DFT results

TbIBr2 (space group C2/m) by rev-vdW-DF2 → conventional cell volume (16 atoms) 602.1 Å³
TaTlO2I2 (space group P4/mmm) by r2SCAN+rVV10 → conventional cell volume 151.1 Å³, number of atoms in the cell 6
ZnCu3 (space group P-6m2) by HSE06 → conventional cell volume 50.16 Å³, number of formula units Z 1
Ti4AlSe8 (space group F-43m) by r²SCAN → conventional cell volume 1155 Å³, number of formula units Z 4, volume per atom 22.21 Å³
ScAuCs2H6 (space group Cm) by PBEsol → conventional cell volume (Z = 2) 430.5 Å³
orthorhombic MnP (space group Pnma) by PBE → conventional cell volume (8 atoms) 95.77 Å³, volume per atom 11.97 Å³
TaRbO3 (space group Pm-3m) by r²SCAN → conventional cell volume 65.75 Å³, number of atoms in the cell 5, volume per atom 13.15 Å³
CuZnHgBS4 (space group I-4) by r²SCAN → conventional cell volume (Z = 2) 285.5 Å³
HfNi3H4 (space group I-42m) by r²SCAN → conventional cell volume (Z = 2) 122.2 Å³, volume per atom 7.640 Å³
Li2NaKSe2 (space group P4mm) by PBEsol → conventional cell volume (6 atoms) 131.5 Å³, volume per atom 21.92 Å³
HfZnO3 (space group R3c) by PET-MAD-S 1.6 (machine-learned potential) → conventional cell volume (hexagonal axes, Z = 6) 346.5 Å³
CrAl3O6 (space group Cmc21) by r2SCAN+U → conventional cell volume (Z = 4) 373.2 Å³